compound & space group & theory & fall of the electrons' velocity between the field of its maximum and twice that field [%] & maximum drift velocity of electrons [10⁷ cm/s] & field at which electrons reach 90% of their maximum velocity [kV/cm] & electron mobility along the field by Monte Carlo [cm²/(V s)] & field at the electrons' peak velocity [kV/cm] & mean energy of electrons at 100 kV/cm [eV] \\
\hline
AlSiSe3 & P-31m & ensemble Monte Carlo (on r2SCAN's valleys corrected by HSE06) & 32 & 1.46 & 28 & 670 & 38 & 0.364 \\
trigonal In2Mg2S5 & P-3m1 & ensemble Monte Carlo (on r2SCAN's valleys corrected by HSE06) & 29 & 1.69 & 100 & 220 & 140 & 0.151 \\